{"compound": "CaMoC₂", "space_group": "P6₃/mmc, no. 194", "method": "r²SCAN", "density [g/cm³]": 5.10, "cohesive energy [eV/atom]": 5.82, "states at Fermi level [per eV per atom]": 0.25}